Simulation summary

tetragonal CrPd14In [P4/mmm] / DFT (r2SCAN) / states at the Fermi level 1.28 per eV per atom
hexagonal Hf3PtCu2Zn3 [P-62m] / DFT (r2SCAN) / states at the Fermi level 0.64 per eV per atom
orthorhombic CaZn2Al5 [Immm] / DFT (r2SCAN) / states at the Fermi level 0.25 per eV per atom
orthorhombic Sc5Au2In4 [Pbam] / DFT (r2SCAN) / states at the Fermi level 0.55 per eV per atom
tetragonal Fe6AlGe [P4/mmm] / DFT (r2SCAN) / states at the Fermi level 0.55 per eV per atom
rhombohedral La2HfFe9 [R-3m] / DFT (r2SCAN) / states at the Fermi level 0.77 per eV per atom
tetragonal La2SbO2 [I4/mmm] / DFT (r2SCAN) / states at the Fermi level 0.17 per eV per atom
rhombohedral Y3Fe8Al [R3m] / DFT (r2SCAN) / states at the Fermi level 0.65 per eV per atom
Cs2ThPuS4 [P2/m] / r²SCAN+rVV10 / states at the Fermi level 0.40 per eV per atom
rhombohedral Ba4Mg3 [R-3m] / DFT (r2SCAN) / states at the Fermi level 1.11 per eV per atom
orthorhombic La3PtGa10 [Pmmm] / DFT (r2SCAN) / states at the Fermi level 0.30 per eV per atom
orthorhombic Sc6Zn5Sn [Cmmm] / DFT (r2SCAN) / states at the Fermi level 0.77 per eV per atom
orthorhombic La6GeSe4 [Cmcm] / r²SCAN+rVV10 / states at the Fermi level 0.57 per eV per atom
tetragonal NiRh4Zn2Sn [P4/mmm] / DFT (r2SCAN) / states at the Fermi level 0.24 per eV per atom
MnFe14Zn [Cmmm] / DFT (r2SCAN) / states at the Fermi level 0.72 per eV per atom
tetragonal Ni7AlAs2Te2 [I4/mmm] / DFT (r2SCAN) / states at the Fermi level 0.32 per eV per atom
cubic Rh2AuSn [Fm-3m] / DFT (r2SCAN) / states at the Fermi level 0.31 per eV per atom
orthorhombic YNiAl2 [Pnma] / DFT (r2SCAN) / states at the Fermi level 0.37 per eV per atom
tetragonal Zn2RhO4 [P4_122] / DFT (r2SCAN) / states at the Fermi level 0.16 per eV per atom
GeP [P-3m1] / r²SCAN+rVV10 / states at the Fermi level 0.18 per eV per atom
tetragonal LaPtGa2Al4 [P4/mmm] / DFT (r2SCAN) / states at the Fermi level 0.22 per eV per atom
rhombohedral PaHBr2 [R3m] / r²SCAN+rVV10 / states at the Fermi level 0.046 per eV per atom
orthorhombic Hf3ZrN [Immm] / DFT (r2SCAN) / states at the Fermi level 0.89 per eV per atom
VRu2Ir [P1] / DFT (r2SCAN) / states at the Fermi level 0.73 per eV per atom